First-principles data

## VSe2H, isolated sheet, bilayer, one layer rotated by 180°, Se directly above Se
LDA results
adhesion energy between the two layers: 0.108 J/m²

## NiO2 (nickel dioxide), isolated sheet, 2L, parallel, top-layer O over bottom-layer Ni
rVV10 results
adhesion energy between the two layers: 0.378 J/m²

## Po2Bi2S, isolated sheet, 2L, parallel orientation, Po eclipsing Po
rev-vdW-DF2 results
adhesion energy between the two layers: 0.207 J/m²